Mn₃Hf₂Ge (#194) by HSE06 hybrid DFT (remark: doubtful: it includes the strain energy of another functional's geometry) -> formation energy 0.2 eV per atom
AgBS₂ (#15) by r²SCAN+D3(BJ) (remark: doubtful: it relaxed to a cell whose proportions differ from the given one's by over 8%) -> formation energy -0.4 eV per atom
PuAmO3 (Pnma) by r2SCAN meta-GGA -> formation energy -3.3 eV per atom
BaAs₂P (#12) by HSE06 hybrid DFT -> formation energy -0.8 eV per atom
Ba2Sn3O8 (C2/m) by r2SCAN meta-GGA -> formation energy -2.3 eV per atom
AlRb₃F₆ (#87) by rSCAN (remark: doubtful: it includes the strain energy of another functional's geometry) -> formation energy -3.4 eV per atom
Al₄N₃P (#8) by r2SCAN meta-GGA -> formation energy -1.2 eV per atom
CoNaC (#64) by r2SCAN meta-GGA -> formation energy 0.3 eV per atom
Rb3Mg2NpS6 (C2/m) by r²SCAN+rVV10 -> formation energy -1.6 eV per atom
MoNb₃Te₈ (#6) by r²SCAN+rVV10 -> formation energy -0.5 eV per atom
CoAu3In3Sn (Pmm2), spins ferromagnetic by optPBE-vdW (remark: doubtful: it includes the strain energy of another functional's geometry) -> formation energy 0.0 eV per atom
SbAsO₄ (#11) by r²SCAN+rVV10 -> formation energy -1.4 eV per atom